Simulation summary

MnCo3Zn (space group Cmcm) by r²SCAN → C44 140 GPa, C55 47.0 GPa, C66 137 GPa
Y3Mg2Ir3Zn (space group Amm2) by r²SCAN → C44 41.9 GPa, C55 53.3 GPa, C66 51.9 GPa
Ca4PdN (space group C2/c) by r²SCAN → C11 78.0 GPa, C12 20.7 GPa, C13 39.2 GPa, C22 63.3 GPa, C23 23.0 GPa, C33 74.1 GPa
Sr8AuGa2 (space group C2/m) by r²SCAN → C44 15.5 GPa, C55 8.2 GPa, C66 17.9 GPa, C15 -4.2 GPa, C25 0.2 GPa, C35 -2.8 GPa
Mg3Rh4Al (space group P4/mmm) by r²SCAN → C11 245 GPa, C12 100 GPa, C13 99.1 GPa, C33 218 GPa, C44 87.5 GPa, C66 83.4 GPa
Ba2In5As5 (space group Pnma) by r2SCAN+rVV10 → C44 31.2 GPa, C55 21.6 GPa, C66 29.9 GPa
SrLaO2(O2) (space group Cm) by r²SCAN → C46 -0.8 GPa
monoclinic neodymium aluminium borate (space group C2/c) by r²SCAN → C44 72.8 GPa, C55 106 GPa, C66 109 GPa, C15 27.3 GPa, C25 48.6 GPa, C35 37.3 GPa
Sc3Ru3Ge2B (space group P-62m) by r²SCAN → C11 295 GPa, C12 113 GPa, C13 100 GPa, C33 262 GPa, C44 116 GPa
Ag4(SO4)Te (space group P2_13) by r²SCAN → C11 67.2 GPa, C12 32.2 GPa, C44 15.0 GPa
Sr5CaMg6 (space group Immm) by r²SCAN → C44 21.5 GPa, C55 5.5 GPa, C66 21.3 GPa
C12H13CdCl2N5 (space group P-1) by r2SCAN+rVV10 → C24 -2.6 GPa, C25 -0.2 GPa, C26 -6.1 GPa, C34 -5.7 GPa, C35 1.8 GPa, C36 0.5 GPa
weberite-type La3TaO7 (space group Cmcm) by r²SCAN → C11 260 GPa, C12 94.4 GPa, C13 116 GPa, C22 176 GPa, C23 51.0 GPa, C33 262 GPa
Zr3Ni4As4 (space group Pm) by r²SCAN → C11 218 GPa, C12 95.2 GPa, C13 98.2 GPa, C22 229 GPa, C23 110 GPa, C33 248 GPa
GdWO4Cl (space group C2/m) by r²SCAN → C11 143 GPa, C12 39.9 GPa, C13 63.3 GPa, C22 156 GPa, C23 27.0 GPa, C33 116 GPa
Mg2FeRuO6 (space group R3) by r2SCAN+U → C11 316 GPa, C12 130 GPa, C13 116 GPa, C33 279 GPa, C44 88.3 GPa, C14 9.9 GPa
La2MgAu4Sn (space group P-3m1) by r²SCAN → C11 108 GPa, C12 74.1 GPa, C13 65.2 GPa, C33 108 GPa, C44 21.0 GPa, C14 -3.7 GPa
InNbO4 (space group P2/c) by r²SCAN → C46 -15.7 GPa
C6H4N2S2 (space group P2_1/c) by r2SCAN+rVV10 → C44 3.1 GPa, C55 5.9 GPa, C66 10.0 GPa, C15 1.5 GPa, C25 0.8 GPa, C35 -1.3 GPa
V2RuGa (space group Immm) by r²SCAN → C11 256 GPa, C12 103 GPa, C13 172 GPa, C22 243 GPa, C23 110 GPa, C33 313 GPa
CsBeAsO4 (space group Pna2_1) by r²SCAN → C11 95.5 GPa, C12 52.9 GPa, C13 44.8 GPa, C22 85.3 GPa, C23 19.8 GPa, C33 99.0 GPa
C2H2N10Rb2 (space group P21/c) by r2SCAN+rVV10 → C44 10.0 GPa, C55 7.9 GPa, C66 17.2 GPa, C15 1.4 GPa, C25 0.4 GPa, C35 5.5 GPa
disodium pentasulfide (space group Pnma) by r²SCAN → C11 31.2 GPa, C12 10.0 GPa, C13 15.1 GPa, C22 38.4 GPa, C23 13.9 GPa, C33 30.3 GPa
CuBS2 (space group P2_1) by r²SCAN → C46 -7.3 GPa
YCuSnS3 (space group Ama2) by r²SCAN → C44 28.2 GPa, C55 28.4 GPa, C66 9.8 GPa
Sr2NiAu (space group Amm2) by r²SCAN → C44 24.5 GPa, C55 23.1 GPa, C66 23.4 GPa
Ti4SnC2Sb (space group P-6m2) by r²SCAN → C11 239 GPa, C12 116 GPa, C13 83.3 GPa, C33 267 GPa, C44 99.0 GPa
Ge2O3(SO4) (space group Pmn2_1) by r2SCAN+rVV10 and r2SCAN → C11 126 GPa, C12 8.0 GPa, C13 51.4 GPa, C22 14.1 GPa, C23 7.5 GPa, C33 62.7 GPa
SrCoAsO6 (space group P312) by r2SCAN+U → C11 250 GPa, C12 105 GPa, C13 61.8 GPa, C33 143 GPa, C44 44.6 GPa, C15 22.5 GPa
NdTeF (space group P4/nmm) by r²SCAN → C11 125 GPa, C12 58.4 GPa, C13 57.1 GPa, C33 93.4 GPa, C44 47.2 GPa, C66 59.4 GPa
Ca2Mg3Pt2Sn (space group Cm) by r²SCAN → C46 4.8 GPa
Zn2Sb (space group C2/m) by r²SCAN (remark: elastically unstable) → C11 106 GPa, C12 46.4 GPa, C13 31.7 GPa, C22 79.2 GPa, C23 40.7 GPa, C33 110 GPa